According to r2SCAN meta-GGA, the Y-vacancy pair (Y(Ca)–V(Ca)) in fluorite CaF2 has a (0/-1) charge transition level above the VBM of 0.53 eV.

At the HSE06 hybrid DFT level, Li on Ca's site in Sr2CaWO6 (P21/c) shows a (+1/-1) charge transition level above the VBM of 1.02 eV and a (+1/-1) charge transition level below the CBM of 3.61 eV.

According to r2SCAN meta-GGA, the In-Cu pair (In(Si)–Cu(i)) in Si-I (remark: at or just beyond a band edge in HSE06) has a (+1/0) charge transition level above the VBM of -0.09 eV.

According to DD-RSH-CAM, a S monovacancy in monoclinic ordered SrSe0.25S0.75 (C2/m) (Wyckoff position 2d (0, 0.5, 0.5)) (remark: further charges may be stable) has a (+2/+1) charge transition level above the VBM of 2.18 eV, a (+2/+1) charge transition level below the CBM of 1.86 eV, a (+1/0) charge transition level above the VBM of 3.27 eV and a (+1/0) charge transition level below the CBM of 0.77 eV.

At the HSE06 hybrid DFT level, interstitial Ta in tetragonal ZrO2 shows a (+5/+3) charge transition level above the VBM of 3.36 eV, a (+5/+3) charge transition level below the CBM of 2.36 eV, a (+3/+1) charge transition level above the VBM of 3.73 eV and a (+3/+1) charge transition level below the CBM of 1.99 eV.

At the HSE06 hybrid DFT level, N on the O site in tetragonal rutile SnO2 shows a (0/-1) charge transition level above the VBM of 2.48 eV and a (0/-1) charge transition level below the CBM of 0.36 eV.

According to r2SCAN with HSE06 band edges, Al on the Si site in monoclinic ZnCu2SiS4 (Pc) has a (0/-1) charge transition level above the VBM of 0.17 eV and a (0/-1) charge transition level below the CBM of 2.88 eV.

At the r2SCAN+rVV10 with HSE06 band edges level, Li on the Zn site in trigonal ordered Cd0.5Zn0.5Se (P3m1) shows a (0/-1) charge transition level above the VBM of 0.11 eV and a (0/-1) charge transition level below the CBM of 1.65 eV.

At the HSE06 hybrid DFT level, Cl on O's site in Y4Ga2O9 (P21/c) (site 4e at 0.19 0.01 0.61) shows a (+1/-1) charge transition level above the VBM of 4.34 eV and a (+1/-1) charge transition level below the CBM of 1.00 eV.

At the HSE06 hybrid DFT level, S on N's site in MgCN2 (R-3m) shows a (-2/-3) charge transition level above the VBM of 4.90 eV and a (-2/-3) charge transition level below the CBM of 0.18 eV.

According to HSE06 hybrid DFT, As on the Te site in alpha-GaGeTe has a (0/-1) charge transition level above the VBM of 0.03 eV and a (0/-1) charge transition level below the CBM of 0.87 eV.

According to r2SCAN+rVV10 with HSE06 band edges, a S monovacancy in monoclinic Cs3Pr2PmS6 (cesium praseodymium promethium sulfide) (C2/m) (lattice site 4i, frac. coords [0.23, 0, 0.69]) (remark: further charges may be stable; 4f levels left out) has a (+2/+1) charge transition level above the VBM of 1.97 eV and a (+2/+1) charge transition level below the CBM of 1.04 eV.